DFT (r2SCAN) predicts that PrMg<sub>2</sub>Ni<sub>9</sub> [R-3m, No. 166] has a local magnetic moment on Pr excluding 4f moments of -0.05 μB. r2SCAN+U predicts that orthorhombic CuHo2B8O16 [Pbam, #55] has a local magnetic moment on Cu excluding 4f moments of 0.74 μB.